r²SCAN+rVV10 run on Tl2AgCuF6 [Fm-3m] finished: volume of the unit cell = 596.0 Å³, number of atoms in the cell = 40